First-principles data

Q: What does r²SCAN give for Ru$_{2}$Rh$_{2}$Pt [P$\bar{3}$m1]?
A: The plasma energy is 7.07 eV, the root-mean-square Fermi velocity is 5.37 ×10⁵ m/s, the product of resistivity and mean free path is 5.66 ×10⁻¹⁶ Ω m², the minimum plasma energy ħω_p is 4.82 eV, the maximum plasma energy ħω_p is 7.97 eV and the resistivity–mean free path product along the best axis is 4.53 ×10⁻¹⁶ Ω m².

Task: estimate the LDA result for Pb$_{31}$VSe$_{32}$ [Pm$\bar{3}$m].
Answer: E$_{f}$ -0.50 eV atom⁻¹